Computed values

r2SCAN+U predicts that tetragonal Ca3FeAlHf2SiO12 (I-42d, #122) has a hole effective mass along the c axis of 3.0 m₀.
HSE06 hybrid DFT gives monoclinic magnesium zinc sulfide Mg2Zn22S23 (Pm, #6) a calculated band gap of 2.55 eV.
r2SCAN meta-GGA gives GaAlN2 (I-42d) an atomic volume of 10.9 Å3/atom.
r2SCAN meta-GGA gives hexagonal Ti (P6/mmm, #191) (300 K) a median speed of the phonons responsible for heat conduction along the hardest heat-flow direction of 2.2 km/s and a κ-weighted median phonon lifetime for transport along the least conductive direction of 7.7 ps.